Computed values

At the r2SCAN+rVV10 level, the (331) facet of AuRuSc2 in Fm-3m, No. 225 shows a work function φ of 3.80 eV. According to r2SCAN+U+rVV10, CoS2O8 in C2/m, No. 12 (absolute temperature 300 K) has a median speed of the phonons responsible for heat conduction along the easiest heat-flow direction of 3.5 km s⁻¹.